First-principles data

Calculations on ordered W0.75Mo0.25C [P-6m2, No. 187] with DFT (PBEsol) yield a density of states N(E) averaged over approximately EF ± 0.2 eV of 0.163 states/eV per atom, a polycrystalline shear modulus in the Voigt-Reuss-Hill approximation of 287.4 GPa, an E_Hill of 695.7 GPa, an elastic modulus C11 of 717.9 GPa, an elastic modulus C12 of 234.6 GPa and an elastic modulus C13 of 188.6 GPa.
With DFT (r2SCAN), we obtain for a dilute O_N center in AlN3Ti4 MAX phase a dissolution enthalpy under solute-saturated conditions of 0.05 eV and a solute relaxation volume of 1.1 Å³ per solute atom.
Calculations on Ag10Al2Ca [Fmmm, No. 69] with DFT (r2SCAN) yield a ΔEf of -0.11 eV atom⁻¹.
With DFT (r2SCAN), we obtain for B2Rh5Sn [Immm, No. 71] a volume of 13.0 A^3/atom.
With DFT (r2SCAN), we obtain for Co4NbTi [F-43m, No. 216] a saturation magnetisation μ_0M_s of 0.82 T and a spin polarization at the Fermi level of 45 %.
Calculations on the (010) face of SiTe2Y3 [Immm, No. 71] (outermost layer SiTe2Y3, subsurface SiTe2Y3) with r2SCAN+rVV10 yield an E_surf of 0.70 J m⁻².
With DFT (r2SCAN), we obtain for CoScSn [Cmcm, No. 63] a Fermi-level DOS projected onto Sc 3d orbitals (per eV per Sc atom) of 0.52, a Fermi-level DOS projected onto Co 3d orbitals (per eV per Co atom) of 0.77, a Fermi-level DOS projected onto Sn 5s orbitals (per eV per Sn atom) of 0.026 and a Fermi-level DOS projected onto Sn 5p orbitals (per eV per Sn atom) of 0.32.
Calculations on C6H4BrNO [P21/c, No. 14] with r2SCAN+rVV10 yield an energy above the convex hull of 367 meV atom⁻¹, a cohesive energy per atom of 5.05 eV atom⁻¹ and a mass density of 2.05 g/cc.
Calculations on AgBaSe2 [P4/nmm, No. 129] with r2SCAN+rVV10 yield a bare Drude plasma energy of 4.29 eV, an unscreened plasma energy (minimum over polarisation directions) of 0.07 eV, a lowest plasmon frequency of 1.98 eV, a photon-energy span of the clear window above the plasmon of 0.36 eV, a solar absorptance αs (opaque) of 55 % and a VLT (10 nm film) of 85 %.
Calculations on Al2Au2LaMg [P-3m1, No. 164] with DFT (r2SCAN) yield an average partial charge on lanthanum by Bader partitioning of 1.59 e, an average partial charge on magnesium by Bader partitioning of 1.60 e, an average partial charge on gold by Bader partitioning of -2.78 e and an average partial charge on aluminum by Bader partitioning of 1.19 e.
With DFT (PBEsol), we obtain for NaNbO2 [R3m, No. 160] a static relative permittivity of 10.7.
With DFT (r2SCAN), we obtain for As2Ba3Cr2O5Sc2 [I4/mmm, No. 139] a largest atom-resolved magnetic moment of 3.19 μB, a saturation magnetisation μ_0M_s of 0.00 T, a modulus of the electron spin polarization P(EF) of 0.00 % and an E(lowest non-FM order) − E(FM) of -82 meV per magnetic atom.
With DFT (r2SCAN), we obtain for Ge3Ir4La2Sc [P-4m2, No. 115] a density of states at the Fermi level with spin-orbit coupling of 0.53 per eV per atom.
Calculations on Zr3NbC4 [Cmmm] with DFT (r2SCAN) yield a plasma frequency of 5.04 eV, a √⟨v_F²⟩ of 7.59 ×10⁵ m/s, a ρ0λ product of 14.8 ×10⁻¹⁶ Ω m², a minimum unscreened plasma frequency of 4.99 eV, a largest intraband plasma frequency of 5.12 eV and a best-axis ρλ of 14.4 ×10⁻¹⁶ Ω m².
With DFT (r2SCAN), we obtain for GePd9Ti2 [P4/mmm, No. 123] a mean interband ε″ (800–2500 nm) of 46.
Calculations on B2O8Sr4 [P-1, No. 2] with r2SCAN shifted to the HSE06 gap yield a n∞ of 1.66, a high-frequency relative permittivity of 2.77, a real part of the complex refractive index at 589 nm of 1.68, a static electronic birefringence of 0.084, a 589 nm birefringence of 0.087 and an Abbe value of 58.
With hybrid DFT (HSE06), we obtain for Pb3SnSeTe2S [Pmm2] (Pmm2 order with 62% unlike pairs) a volume of 31.9 A^3/atom.
With DFT (r2SCAN), we obtain for CuGa2 [Fm-3m, No. 225] an imaginary part of the interband dielectric function at 3 eV of 10 and an imaginary part of the interband dielectric function at 5 eV of 4.3.
With DFT (r2SCAN), we obtain for Ca2Se4Sn [Pbam, No. 55] (remark: doubtful) a harmonic mean of the directional hole effective masses of 1.328 m0.
Calculations on Y3In5S12 [P21/m] with DFT (r2SCAN) yield an elastic tensor component C44 of 12.9 GPa, an elastic tensor component C55 of 30.4 GPa, an elastic tensor component C66 of 30.6 GPa, an elastic tensor component C15 of -9.0 GPa, an elastic tensor component C25 of -6.0 GPa and an elastic tensor component C35 of -10.1 GPa.
With r2SCAN+rVV10, we obtain for C11H10ClCuN3O2 [P-1, No. 2] an electron DOS effective mass of 15 m0, an effective density of states in the conduction band at 300 K of 1.4e+21 cm^-3, an energy separation to the next conduction band of the same spin of 0.00 eV, an energy of the opposite-spin conduction band minimum above the CBM of 1.55 eV, a mh of 9.8 m0 and a DOS effective mass m*_DOS (holes) of 4.9 m0.
Calculations on H6LiMnRb2 [P-3m1, No. 164] with DFT (r2SCAN) yield a saturation magnetisation μ_0M_s of 0.16 T.
Calculations on Ir8ScY3 [R3m, No. 160] with DFT (r2SCAN) yield a density of states at the Fermi level with spin-orbit coupling of 0.69 per eV per atom and an atomization energy per atom with SOC of 6.48 eV atom⁻¹.
With DFT (r2SCAN), we obtain for HfPt2Sr [P4/mmm, No. 123] a volume of 21.4 A^3/atom.